DFT results

| Compound | Space group | Method | Plasma frequency [eV] | Rms Fermi velocity [×10⁵ m/s] | Resistivity times mean free path [×10⁻¹⁶ Ω m²] | Lowest plasma frequency [eV] | Highest plasma frequency [eV] | Resistivity times mean free path along best axis [×10⁻¹⁶ Ω m²] |
|---|---|---|---|---|---|---|---|---|
| intermetallic FeRhPd₆ | P4/mmm, tetragonal | r²SCAN | 5.02 | 3.70 | 9.76 | 4.83 | 5.11 | 9.42 |